Task: estimate the r2SCAN+rVV10 result for tetragonal Pd₄Mn₄Ge in I4/mmm (remark: not the ground state).
Answer: unit cell volume (Z = 2) 265.5 Å³

Task: estimate the r2SCAN meta-GGA result for Pd9InSb2 in P4/mmm.
Answer: unit cell volume 193.6 Å³, number of atoms in the cell 12 and volume per atom 16.13 Å³

Q: What does r2SCAN meta-GGA give for RbTl2ReF8 in P2/m?
A: The cell volume V is 249.5 Å³, the number of formula units Z is 1 and the volume per atom is 20.79 Å³.

Q: What does r2SCAN meta-GGA give for rhombohedral Sr₃BaCs₄As₄O₁₂ in R3?
A: The cell volume V (hexagonal axes, 72 atoms) is 1666 Å³.